With HSE06+SOC, we obtain for BaSn in Cmcm an undoped Seebeck coefficient α at 300 K (scattering rate ∝ DOS) of 16 uV/K, an undoped Seebeck coefficient α at 600 K (scattering rate ∝ DOS) of 37 uV/K and an undoped Seebeck coefficient α at 900 K (scattering rate ∝ DOS) of 43 uV/K.
With HSE06+SOC, we obtain for IrNbSi in Pnma, no. 62 an undoped Seebeck coefficient α at 300 K (scattering rate ∝ DOS) of 7 uV/K, an undoped Seebeck coefficient α at 600 K (scattering rate ∝ DOS) of -2 uV/K and an undoped Seebeck coefficient α at 900 K (scattering rate ∝ DOS) of -5 uV/K.